Crystal & Symmetry & Case & Functional & Remark & Relative energy vs. Cc ordering [meV/atom] \\
\hline
HgZnSeTe & C2 & P1 order with 50% unlike pairs & r2SCANh & doubtful: it includes the strain energy of another functional's geometry & 16.07 \\